Calculated properties

Compound	Space group	System	Functional	Remark	Result
ScLuO<sub>3</sub>	P6<sub>3</sub>cm	-	r2SCAN0	-	theoretical least direct gap 5.80 eV; density 6.94 g/cm³; energy above competing phases 46 meV/atom
Co<sub>2</sub>NiSiO<sub>4</sub>	Cm	at 300 K	r2SCAN+U	-	cubic forces at classical thermal displacements percent of harmonic 18; four phonon percent of heat carrying phonons scattering 8; tunnelling percent of conductivity 2
SnCr<sub>2</sub>MnO<sub>6</sub>	R3	-	PBEsol	-	largest spin moment on one atom 4.297 μB
Ir<sub>3</sub>Y<sub>4</sub>Ge	Pmm2	-	r2SCAN	-	volume 21.9 Å³ per atom
BiInO<sub>4</sub>	Cmcm	-	vdW-DF-cx	-	volume 15.2 Å³ per atom
HfSeTe	C2/m	point defect H<sub>i</sub><sup>0</sup>, 36-atom cell, from the pure elements	SCAN+rVV10	doubtful: it includes the strain energy of another functional's geometry	formation energy 0.95 eV
CoMn<sub>7</sub>	Im-3m	-	r2SCAN	-	permittivity at 633 nm (ε1) 5.2; permittivity at 633 nm (ε2) 15
NpCaSr<sub>2</sub>N<sub>4</sub>	Fmm2	237Np Mössbauer spectrum	r2SCAN	-	isomer shift against NpAl2 (Np) -43 mm/s
RbAg3Se2	C2/m	-	r2SCAN	-	mean on site force constant (Rb) 24 N/m; mean on site force constant (Ag) 48 N/m; mean on site force constant (Se) 76 N/m
blue gold (In<sub>2</sub>Au)	-	+0.5% biaxial strain in the (110) plane	MACE-MPA-0 (machine-learned potential)	-	lowest optical phonon at the zone centre (negative if imaginary) 103.4 cm⁻¹
Fr2GdF6	P-62m	-	r2SCAN	-	interband ε2 (3 eV) 0.00; interband ε2 (5 eV) 0.00
cubic Sc2O3	Ia-3	interstitial H next to interstitial H	PBE0	-	binding energy (positive if they attract) (H_i(+1) + H_i(+1) → H_i–H_i(+2)) -0.21 eV; binding energy (positive if they attract) (H_i(-1) + H_i(+1) → H_i–H_i(0)) 0.48 eV; binding energy (positive if they attract) (H_i(-1) + H_i(-1) → H_i–H_i(-2)) -0.11 eV